DFT results

According to DFT-r2SCAN, UAsTe (I4/mmm, No. 139) has a density of 9.36 g/cm³. Experimentally, it has a density of 9.836 g/cm³ (UGeTe type, X-ray diffraction).
At the r²SCAN + spin-orbit coupling level, CoNi₃Ga₄ (I4/mmm, No. 139) shows an orbital moments (spins along c, Co) of 0.045 μB and an orbital moments (spins along a, Co) of 0.048 μB.